formula  space group  theory  result
Ir2SbAsS2  P2_1  PBEsol  volume of the unit cell (12 atoms) 206.4 Å³
BiGaO3  P4mm  r2SCAN+rVV10  volume of the unit cell (Z = 1) 63.15 Å³; volume per atom 12.63 Å³
Ga2NAs  Cm  PBEsol  volume of the unit cell (24 atoms) 394.5 Å³; volume per atom 16.44 Å³
CsNbB2O6  Pmn2_1  r2SCAN+rVV10  volume of the unit cell 289.8 Å³; number of atoms in the cell 20
Cs7CuPb8  Pa-3  r2SCAN+rVV10  volume of the unit cell (Z = 4) 2983 Å³; volume per atom 46.61 Å³
CsKS  Pnma  r2SCAN  volume of the unit cell 420.8 Å³; number of formula units Z 4
GaAlN2  P3m1  r2SCAN  volume of the unit cell (4 atoms) 43.69 Å³
LiN3  C2/m  vdW-DF-cx  volume of the unit cell 85.59 Å³; number of atoms in the cell 8
MgSiO3  R32  PET-OMAD-S (machine-learned potential)  volume of the unit cell (hexagonal axes) 262.2 Å³; number of atoms in the cell 30; volume per atom 8.739 Å³
InAlAsSb  R3m  PBE  volume of the unit cell (hexagonal axes, 12 atoms) 286.5 Å³
Zn3GeO4  Cm  rev-vdW-DF2  volume of the unit cell 209.5 Å³; number of formula units Z 2
Nb5Si3  I4/mcm  PBE0  volume of the unit cell 508.8 Å³; number of formula units Z 4; volume per atom 15.90 Å³
Ga5Sb3Te3  Pmm2  HISS  volume of the unit cell (11 atoms) 329.8 Å³
ZnNiMn2O6  R3  PBE  volume of the unit cell (hexagonal axes, Z = 3) 292.5 Å³; volume per atom 9.750 Å³
RbCaSb  P4/nmm  r2SCAN  volume of the unit cell 246.8 Å³; number of atoms in the cell 6
Cs2ZnGe3Te8  P2_12_12_1  BEEF-vdW  volume of the unit cell (Z = 4) 2288 Å³
Ca3ZnSi2  Pnma  r2SCAN  volume of the unit cell 598.1 Å³; number of formula units Z 4; volume per atom 24.92 Å³
CsAlF4  P-62m  r2SCAN  volume of the unit cell 288.4 Å³; number of atoms in the cell 18
LiFe4ScO8  R3m  r2SCAN  volume of the unit cell (hexagonal axes) 451.9 Å³; number of atoms in the cell 42
InAlSb2  R3m  PBE  volume of the unit cell (hexagonal axes) 398.7 Å³; number of formula units Z 3
Cu2ZnTiTe4  I-42m  HSE06+D3  volume of the unit cell (16 atoms) 421.6 Å³
Pt6Al8Si  R-3  PBEsol+SOC  volume of the unit cell (hexagonal axes, 45 atoms) 706.6 Å³
C14H16N2  P2_1/c  r2SCAN+rVV10  volume of the unit cell (Z = 2) 538.9 Å³
Ca3Ni4Sn4  Immm  r2SCAN  volume of the unit cell (Z = 2) 443.3 Å³